First-principles data

compound & symmetry & system & method & remark & result \\
\hline
monoclinic CuNiO₂ & C2/m & - & r2SCAN+U & - & m* of holes at 14° from the normal to (100) 0.94 m_e; hole effective mass at 14 degrees from the crystallographic c direction 2.7 m_e; mh* (∥ b) 2.8 m_e \\
tetragonal Ba₂CaTe₂ & P4/mbm & - & r2SCAN+rVV10 & - & reflectance dip wavelength 520 nm; reflectance at the dip 15 % \\
orthorhombic CsRb₂U₂O₇ & Cmcm & - & r2SCAN+U & - & distance to the convex hull 56 meV per atom; ρ_calc 6.76 g/cm^3 \\
cubic CsKMoBr₆ & F4̄3m & - & DFT (PBEsol) & - & bulk modulus B0 13 GPa \\
tetragonal Fe₂Co & I4/mmm & under 16 GPa & HISS & - & total magnetic moment per atom 2.57 Bohr magnetons per atom \\
orthorhombic CsBaTa₃Ru₈In₂Sn₅ & Pmmm & - & r2SCAN+rVV10 & - & formation energy from the elements -0.32 eV per atom \\
Zr4AlC2P & P-6m2 & - & DFT (r2SCAN) & - & lightness in the CIE L*a*b* color space 73; color coordinate a* 1; colour coordinate b* 0.00; C* 1 \\
mackinawite (FeS) & - & temperature: 600 K & r2SCAN+rVV10 & - & median heat-carrier MFP 17 nm; median vg of heat-carrying phonons 2.8 km/s; median lifetime of the phonons responsible for heat conduction 6.0 ps \\
trigonal TiPtS₄ & P3̄m1 & substitutional Al impurity at the Pt site (Al_Pt), 1/6 substitution & HSE06+D3(BJ) & doubtful: it includes the strain energy of another functional's geometry & ΔE_sub -1.33 eV \\
tetragonal ordered K₀.₆Na₀.₄I₀.₆Br₀.₄ & I4/mmm & - & r2SCAN+SOC & - & valence-band spin splitting 0.00 meV; α (VB spin splitting) 0.00 eV Å; conduction band spin-splitting energy 0.00 meV; spin-splitting parameter α of the conduction band 0.00 eV Å \\
Co2Ni6Pt & C2/m & - & DFT (r2SCAN) & - & elastic constant C44 152 GPa; elastic constant C55 87.4 GPa; elastic constant C66 145 GPa; elastic constant C15 29.1 GPa; elastic constant C25 5.0 GPa; elastic constant C35 -36.5 GPa \\
orthorhombic ordered Fe₃Ga₀.₅Al₀.₅ & Cmmm & - & DFT (r2SCAN) & - & mean atoms-in-molecules (AIM) charge on Fe -0.22 e; mean atoms-in-molecules (AIM) charge on Ga -0.09 e; mean atoms-in-molecules (AIM) charge on Al 1.39 e \\